Calculated properties

When Cd2Na2Cs2Te3Se [C2, no. 5] is calculated with DFT (PBEsol), the lowest optical phonon at the zone centre (negative if imaginary) is 35.86 cm⁻¹.